Ag2MgSiSSe3 [Cm, #8] was studied in BLYP, where its calculated direct band gap equals 0.704 eV. CsKAuAs [Ama2] was studied in HSEsol+SOC, where its calculated direct band gap equals 1.569 eV, its hole conductivity effective mass (directional harmonic mean) equals 2.146 mₑ, its G_VRH equals 6.95 GPa, its Hill Young's modulus EH equals 18.70 GPa, its Voigt-Reuss-Hill Poisson ratio ν_VRH equals 0.346 and its vL (polycrystal) equals 2.279 km s⁻¹. Within LAK, anti-K2NiF4-type Ca4As2O is found to have a calculated direct band gap of 1.986 eV. Within DD-r2SCANH, ordered Sc0.4Al0.6N [Imm2, #44] is found to have a calculated direct band gap of 4.496 eV. AsOF [Cc, #9] was studied in r²SCAN, where its calculated direct band gap equals 4.745 eV. ZnSnMg2O4 [P2/m, #10] (pressure: 16 GPa) was studied in SCAN, where its calculated direct band gap equals 1.174 eV. Mg2BeZn2Te5 [I-4m2] was studied in MS0, where its calculated direct band gap equals 2.285 eV. ordered AgInSe0.5S1.5 [C2, #5] was studied in evGW0@r2SCAN, where its calculated direct band gap equals 1.182 eV. Y2OSeF2 [R-3m] was studied in evGW@r2SCAN, where its calculated direct band gap equals 4.810 eV. Within B1WC, AlHg2CuSe4 [I-4, #82] is found to have a calculated direct band gap of 0.715 eV. Within TASK, AuRb5I4 [I4/mmm, #139] (with the lattice vectors of Cs5AuI4) is found to have a calculated direct band gap of 5.227 eV. Within r²SCAN, GaNa4Br5 [C2/m, #12] is found to have a calculated direct band gap of 4.039 eV.